{"compound": "V3Mo2", "space_group": "Fmmm", "method": "DFT (r2SCAN)", "unit cell volume [Å³]": 281.5, "number of atoms in the cell": 20}
{"compound": "WLi4O5", "space_group": "I4/m", "method": "hybrid DFT (HSE06)", "unit cell volume (Z = 2) [Å³]": 176.6}